{"compound": "NiRhBa2", "space_group": "R3m, No. 160", "method": "PET-OMat-S (machine-learned potential)", "ΔEf [eV per atom]": -0.13}
{"compound": "C16H12N2O5", "space_group": "P-1, No. 2", "method": "r²SCAN+rVV10", "electron effective mass m* [m_0]": 9.80}
{"compound": "Se2F", "space_group": "C2/m, No. 12", "method": "rev-vdW-DF2", "lowest optical phonon frequency at Γ (imaginary shown as negative) [cm⁻¹]": -53.57}
{"compound": "PdCo2Si2", "space_group": "P4/mbm, No. 127", "method": "DFT (r2SCAN)", "ΔEf [eV per atom]": -0.41}
{"compound": "VPt8", "space_group": "I4/mmm", "method": "DFT (r2SCAN)", "total magnetic moment per atom [μ_B/atom]": 0.02}
{"compound": "Zn2SiSe4", "space_group": "I-42m", "system": "electrons", "method": "r²SCAN + SOC", "S (900 K, doping 1e+18 cm⁻³) [uV/K]": -468, "S (900 K, doping 1e+19 cm⁻³) [uV/K]": -276, "S (900 K, doping 1e+20 cm⁻³) [uV/K]": -135}
{"compound": "IrRh3Ba2Ge4", "space_group": "P-4m2, No. 115", "method": "DFT (r2SCAN)", "nearest-neighbour bond length d(Rh–Ge) [Å]": 2.43, "nearest-neighbour bond length d(Ir–Ge) [Å]": 2.44, "nearest-neighbour bond length d(Ba–Ge) [Å]": 3.46}
{"compound": "a-Ge9As15Te56S20", "method": "r²SCAN+rVV10", "remark": "a learned potential made the glass; this method failed its lab check; its conductivities tend to be low", "κAF at 300 K [W/m-K]": 0.130, "heat diffusivity at 300 K [mm²/s]": 0.108}